Simulation summary

With r2SCAN meta-GGA, we obtain for orthorhombic In3 Pt2 Sc2 Y1 (Amm2) a G of 42.0 GPa, a Young's modulus E of 110 GPa, a Poisson's ratio (μ) of 0.31, a ρ of 8.91 g/cm^3, an incompressibility K of 95.2 GPa and an AU of 0.33.
Calculations on cubic Co6 Cu1 Y12 (Im-3) with r2SCAN meta-GGA yield a G of 24.7 GPa, a Young's modulus E of 63.7 GPa, a Poisson's ratio (μ) of 0.29, a ρ of 5.48 g/cm^3, an incompressibility K of 50.0 GPa and an AU of 0.11.